First-principles data

| compound | space group | method | result |
|---|---|---|---|
| zinc-blende SiGe | - | MS2 | cell volume V 171.4 Å³; number of formula units Z 4 |
| monoclinic MoO$_{2}$ | P2$_{1}$/c, #14 | revTPSS | unit cell volume 132.4 Å³; number of formula units Z 4 |
| rhombohedral LiLaSnP$_{2}$ | R3m, #160 | r²SCAN | unit-cell volume (hexagonal axes, Z = 6) 711.6 Å³ |
| MgZnO2 | P-6m2 | r²SCAN | unit cell volume (4 atoms) 44.58 Å³; volume per atom 11.14 Å³ |
| rutile TiO2 | P42/mnm | RPBE | unit-cell volume (6 atoms) 65.32 Å³ |
| LiF | Fm-3m | LDA | unit cell volume 59.75 Å³; number of formula units Z 4 |
| filled skutterudite CaOs4Sb12 | Im-3 | r2SCAN+D3(BJ) | unit cell volume (34 atoms) 810.3 Å³; volume per atom 23.83 Å³ |
| tetragonal Pd$_{4}$Te | P-42$_{1}$c, #114 | rev-vdW-DF2 | cell volume (10 atoms) 171.5 Å³ |